Calculated properties

r²SCAN run on Mg14SiBi in P-6m2 finished: distance to the convex hull = 101 meV/atom, atomisation energy per atom = 1.92 eV atom⁻¹, total DOS at the Fermi energy = 0.37 per eV per atom, unrenormalised electronic heat capacity coefficient = 14.1 mJ/(mol K²), D_calc = 2.70 g/cm³, heat of formation with spin-orbit effects included = 0.017 eV atom⁻¹
r2SCAN+U run on MgFeCrO₄ in P4₁22 finished: heat capacity at constant volume (50 K) = 7.0 J/(mol K), heat capacity at constant volume (100 K) = 34.3 J/(mol K), heat capacity at constant volume (200 K) = 93.1 J/(mol K), heat capacity at constant volume (298 K) = 126.7 J/(mol K), heat capacity at constant volume (600 K) = 160.3 J/(mol K), heat capacity at constant volume (1000 K) = 169.4 J/(mol K)
r²SCAN run on Mo₂Pd₃ in I4/mmm finished: distance to the convex hull = 55 meV/atom, atomisation energy per atom = 4.73 eV atom⁻¹, total DOS at the Fermi energy = 0.95 per eV per atom, unrenormalised electronic heat capacity coefficient = 11.15 mJ/(mol K²), D_calc = 11.35 g/cm³
r²SCAN run on Mn₂InC in P6₃/mmc finished: distance to the convex hull = 35 meV/atom, atomisation energy per atom = 4.18 eV atom⁻¹, total DOS at the Fermi energy = 0.27 per eV per atom, unrenormalised electronic heat capacity coefficient = 2.52 mJ/(mol K²), D_calc = 7.63 g/cm³
PBEsol+DMFT run on (110) ScCoPtGa surface in F-43m, t_film = 8.7 Å finished: electronic specific heat coefficient Cel/T = 10.004 mJ/(mol K²)
PET-OMAD-S (machine-learned potential) run on Mg6In2N in Fm-3m finished: frequency of the lowest Γ-point optical mode (negative values denote imaginary frequencies) = 85.61 cm⁻¹, average linear CTE at room temperature = 20.24 10⁻⁶/K, mode-averaged Grüneisen parameter at room temperature = 1.531, Cp(300 K) = 210.69 J/(mol K), entropy (298.15 K) = 274.68 J/(mol K)
r²SCAN run on Ti₄Ni₃Pd₂ in C2/m finished: distance to the convex hull = 93 meV/atom, atomisation energy per atom = 4.94 eV atom⁻¹, total DOS at the Fermi energy = 0.77 per eV per atom, unrenormalised electronic heat capacity coefficient = 16.20 mJ/(mol K²), D_calc = 7.72 g/cm³
r²SCAN run on Pd₄AuIn₃ in P4/mmm finished: distance to the convex hull = 16 meV/atom, atomisation energy per atom = 3.89 eV atom⁻¹, total DOS at the Fermi energy = 0.35 per eV per atom, unrenormalised electronic heat capacity coefficient = 6.64 mJ/(mol K²), D_calc = 11.78 g/cm³, heat of formation with spin-orbit effects included = -0.508 eV atom⁻¹
r²SCAN run on Y2CuGa2 in C2/m finished: distance to the convex hull = 16 meV/atom, atomisation energy per atom = 4.20 eV atom⁻¹, total DOS at the Fermi energy = 0.44 per eV per atom, unrenormalised electronic heat capacity coefficient = 5.20 mJ/(mol K²), D_calc = 6.07 g/cm³
PBEsol+DMFT run on Hf₃Zr₂RuN₆ in P3m1 finished: electronic specific heat coefficient Cel/T = 10.57 mJ/(mol K²)
r2SCAN, quasi-harmonic to first order, at constant pressure, with the electrons' part, if any run on zircon-type TaBO₄ finished: heat capacity at constant pressure at room temperature (r2SCAN) = 89.4 J/(mol K)
r²SCAN run on HfTaN in P3m1 finished: distance to the convex hull = 78 meV/atom, atomisation energy per atom = 7.57 eV atom⁻¹, total DOS at the Fermi energy = 0.20 per eV per atom, unrenormalised electronic heat capacity coefficient = 1.44 mJ/(mol K²), D_calc = 14.5 g/cm³, heat of formation with spin-orbit effects included = -1.210 eV atom⁻¹
PBEsol+DMFT run on antiperovskite Ti₃AlN, +2.4% [001] uniaxial strain finished: electronic specific heat coefficient Cel/T = 11.380 mJ/(mol K²)
r²SCAN run on La₂RuGa₁₂ in P4/nbm finished: distance to the convex hull = 32 meV/atom, atomisation energy per atom = 3.67 eV atom⁻¹, total DOS at the Fermi energy = 0.27 per eV per atom, unrenormalised electronic heat capacity coefficient = 9.4 mJ/(mol K²), D_calc = 6.87 g/cm³
r²SCAN run on CaC₂O₄ in Pmna finished: phonon contribution to the entropy (T = 50 K) = 11.2 J/(mol K), phonon contribution to the entropy (T = 100 K) = 35.7 J/(mol K), phonon contribution to the entropy (T = 200 K) = 83.3 J/(mol K), phonon contribution to the entropy (T = 298 K) = 121.8 J/(mol K), phonon contribution to the entropy (T = 600 K) = 208.6 J/(mol K), phonon contribution to the entropy (T = 1000 K) = 285.6 J/(mol K)
r²SCAN run on Sc₄Ag₃ in I4/mmm finished: distance to the convex hull = 47 meV/atom, atomisation energy per atom = 3.72 eV atom⁻¹, total DOS at the Fermi energy = 0.58 per eV per atom, unrenormalised electronic heat capacity coefficient = 9.59 mJ/(mol K²), D_calc = 5.74 g/cm³